Computed values

| compound | space group | method | result |
|---|---|---|---|
| W4K4O13 | P4/mmm, no. 123 | r²SCAN | volume of the conventional unit cell (Z = 1) 277.8 Å³ |
| PtSe | R3m | PBEsol | volume of the conventional unit cell (hexagonal axes, 18 atoms) 339.1 Å³; volume per atom 18.84 Å³ |
| AgCoP4 | P2_1/c, no. 14 | SevenNet-l3i5 (machine-learned potential) | unit cell volume 188.0 Å³; number of formula units Z 2 |
| chalcopyrite AlAgS2 | I-42d, no. 122 | LDA | cell volume V (Z = 4) 321.5 Å³ |
| GaAlCdS4 | P2, no. 3 | SevenNet-0 (machine-learned potential) | volume of the unit cell (Z = 2) 329.2 Å³ |
| Ta4Ti3 | P6/mmm | PBEsol | unit-cell volume 118.6 Å³; number of atoms in the cell 7; volume per atom 16.95 Å³ |
| AlB3N4 | Imm2, no. 44 | PBE+D3 | unit-cell volume 163.1 Å³; number of atoms in the cell 16; volume per atom 10.20 Å³ |
| NaClO4·2H2O | P-1, no. 2 | r2SCAN+rVV10 | unit-cell volume 256.1 Å³; number of formula units Z 2; volume per atom 10.67 Å³ |
| PaP | Fm-3m, no. 225 | r²SCAN | conventional cell volume (8 atoms) 177.2 Å³ |
| AgTlTe2 | I-4m2, no. 119 | vdW-DF2 | volume of the conventional unit cell (Z = 2) 279.7 Å³; volume per atom 34.96 Å³ |
| AlAgYLa | P4mm, no. 99 | PBEsol | volume of the unit cell 98.15 Å³; number of formula units Z 1 |
| Ni7Co2Mn3 | P2/m, no. 10 | r²SCAN | volume of the conventional unit cell (12 atoms) 136.1 Å³; volume per atom 11.34 Å³ |